r2SCAN run on ScZrGe₂ (P2/c) finished: size of the Zr NMR quadrupolar coupling CQ = 4.20 MHz, highest zero-field quadrupole resonance frequency of the Zr nuclei = 1.22 MHz